Computed values

Within r2SCAN+rVV10, Si2N2O(100) (Cmc21)/Bi2O3(010) (P21/c), coincidence cell 2 is found to have a shortest film–substrate distance of 1.60 Å. Zr on BeTe(001) was studied in DFT (r2SCAN), where its areal energy density of the interface equals -0.39 J/m2. InO4Ru in P2/c (evaluated at temperature T = 600 K) was studied in DFT (r2SCAN), where its 50% thermal conductivity accumulation frequency equals 74 cm-1 and its 90% thermal conductivity accumulation frequency equals 203 cm-1. KNa4O5Sb in C2/m was studied in DFT (r2SCAN), where its hull distance equals 53 meV atom⁻¹, its crystal binding energy relative to isolated atoms equals 3.63 eV per atom, its crystal density equals 3.38 g/cm^3 and its DFT+SOC formation energy equals -1.638 eV per atom. Within DFT (r2SCAN), NiPrSn3 in I4mm is found to have a ΔHf of -0.4 eV per atom. FeHfIr4Zn2 in P4/mmm was studied in r2SCAN+SOC, where its magnetocrystalline anisotropy energy per unit volume equals -4.69 MJ/m³, its MAE equals -3.4 meV per magnetic atom and its spin magnetization μ₀M equals 0.43 T. Within r2SCAN+SOC, hole-type charge carriers in GeIrNb in Pnma (remark: The undoped crystal's own electrons and holes change the coefficient by 10 μV/K or more up to 10²¹ per cm³ at 300 K, up to 10²¹ at 600 K and up to 10²¹ at 900 K, and the second set's often at heavier doping and lower temperature too. Those values, of which some even have their sign reversed, hang on the overlap, and on giving electrons and holes the same relaxation time) is found to have a S (600 K, doping 1e+18 cm⁻³) of -1 μV/K, a S (600 K, doping 1e+19 cm⁻³) of -1 μV/K, a S (600 K, doping 1e+20 cm⁻³) of -1 μV/K and a S (600 K, doping 1e+21 cm⁻³) of 4 μV/K. Within r2SCAN+rVV10, C8H6F8N4O8 in P21/c is found to have a Bader volume averaged over C sites of 4.7 Å3, a Bader volume averaged over H sites of 4.5 Å3, a Bader volume averaged over O sites of 15.5 Å3, a Bader volume averaged over N sites of 8.9 Å3 and a Bader volume averaged over F sites of 13.6 Å3. Sb(Ge) in kesterite Ag2GeS4Zn in I-4 was studied in r2SCAN with HSE06 band edges, where its E_ZPL (hole capture, initial charge 0) equals 1.24 eV, its dFC (hole capture, initial charge state 0) equals 0.43 eV, its mean phonon energy of the q → q + 1 hole-capture transition with q = 0 equals 31 meV, its lower bound on the Huang–Rhys factor S for hole capture in charge state 0 equals 13.7, its classical barrier for nonradiative hole capture in charge state 0 equals 0.38 eV and its photoluminescence peak energy for radiative recombination of a valence-band hole with the defect in charge state 0 equals 0.81 eV. Within DFT (r2SCAN), GaMgRu2Sc4 in R-3m is found to have a shortest Sc–Ga distance of 2.83 Å, a shortest Sc–Ru distance of 2.84 Å and a shortest Sc–Mg distance of 2.87 Å. Br2HLa in P63/mmc was studied in HSE06+D3, where its computed energy band gap equals 4.8 eV. CsFeO5Rb5Zn in Cm was studied in r2SCAN+U, where its avg. spin mag. moment per Fe (own + induced) equals 4 Bohr magnetons.